compound & space group & functional & result \\
\hline
Cu$_5$Zn$_4$Al & P4/mmm, no. 123 & r2SCAN meta-GGA & spin polarisation of the current, negative for the minority spin 0.00 %; lowest plasma frequency of any direction 8.04 eV; highest plasma frequency of any direction 8.44 eV; resistivity times mean free path 9.0 10⁻¹⁶ Ω m²; resistivity times mean free path, along the best axis 8.5 10⁻¹⁶ Ω m²; resistivity times mean free path, along the worst axis 10.1 10⁻¹⁶ Ω m² \\
Sr2CaGa8 & Immm & r2SCAN meta-GGA & spin polarisation of the current, negative for the minority spin 0.00 %; lowest plasma frequency of any direction 1.74 eV; highest plasma frequency of any direction 4.60 eV; resistivity times mean free path 23.8 10⁻¹⁶ Ω m²; resistivity times mean free path, along the best axis 16.7 10⁻¹⁶ Ω m²; resistivity times mean free path, along the worst axis 87.6 10⁻¹⁶ Ω m² \\
NaTc$_3$As$_2$ & P6/mmm, no. 191 & r2SCAN meta-GGA & spin polarisation of the current, negative for the minority spin 0.00 %; lowest plasma frequency of any direction 2.62 eV; highest plasma frequency of any direction 3.85 eV; resistivity times mean free path 18.1 10⁻¹⁶ Ω m²; resistivity times mean free path, along the best axis 12.9 10⁻¹⁶ Ω m²; resistivity times mean free path, along the worst axis 22.7 10⁻¹⁶ Ω m² \\
CaMg$_2$Sn$_2$ & P-3m1, no. 164 & r2SCAN+rVV10 & spin polarisation of the current, negative for the minority spin 0.00 %; root-mean-square Fermi velocity 6.96 10⁵ m/s; lowest plasma frequency of any direction 3.69 eV; resistivity times mean free path 16.9 10⁻¹⁶ Ω m²; resistivity times mean free path, along the best axis 10.4 10⁻¹⁶ Ω m²; resistivity times mean free path, along the worst axis 24.5 10⁻¹⁶ Ω m² \\
V2SiAs & P-6m2 & r2SCAN meta-GGA & spin polarisation of the current, negative for the minority spin 0.00 %; lowest plasma frequency of any direction 1.67 eV; highest plasma frequency of any direction 2.84 eV; resistivity times mean free path 26.1 10⁻¹⁶ Ω m²; resistivity times mean free path, along the best axis 16.0 10⁻¹⁶ Ω m²; resistivity times mean free path, along the worst axis 38.2 10⁻¹⁶ Ω m² \\
Tl$_4$Pb$_2$Bi & Immm, no. 71 & r2SCAN meta-GGA & spin polarisation of the current, negative for the minority spin 0.00 %; lowest plasma frequency of any direction 6.12 eV; highest plasma frequency of any direction 6.67 eV; resistivity times mean free path 12.9 10⁻¹⁶ Ω m²; resistivity times mean free path, along the best axis 11.1 10⁻¹⁶ Ω m²; resistivity times mean free path, along the worst axis 14.3 10⁻¹⁶ Ω m² \\
CoAl$_4$ & Cmmm, no. 65 & r2SCAN meta-GGA & spin polarisation of the current, negative for the minority spin 0.00 %; lowest plasma frequency of any direction 3.62 eV; highest plasma frequency of any direction 5.84 eV; resistivity times mean free path 18.5 10⁻¹⁶ Ω m²; resistivity times mean free path, along the best axis 13.2 10⁻¹⁶ Ω m²; resistivity times mean free path, along the worst axis 26.3 10⁻¹⁶ Ω m² \\